Calculated properties

At the r2SCAN meta-GGA level, B8O (#8) (at 600 K) shows a phonon frequency below which 50% of the heat is carried of 161 cm^-1 and a phonon frequency below which 90% of the heat is carried of 379 cm^-1. According to r2SCAN meta-GGA, Ba2Ag3Zn4Ga (#115) has a ρλ along the worst axis of 35.4 ×10⁻¹⁶ Ω m². At the r2SCAN meta-GGA level, Ti6FeRh (I4/mmm) shows an optical reflectivity R at 450 nm of 52 %, an optical reflectivity R at 550 nm of 56 %, an optical reflectivity R at 633 nm of 58 % and an optical reflectivity R at 650 nm of 57 %. At the r²SCAN+rVV10 shifted to the HSE06 gap level, ordered AlSb0.5As0.5 (#115) shows a theoretical blueshift of the absorption onset from the bandgap of 0.38 eV, a photon energy at which the direct absorption coefficient reaches 10 μm⁻¹ of 3.02 eV, a linear absorption coefficient (direct transitions, 589 nm) of 1.2 per μm and a maximum theoretical PV efficiency for a 0.5-micrometer-thick absorber (direct absorption only) of 21.2 %.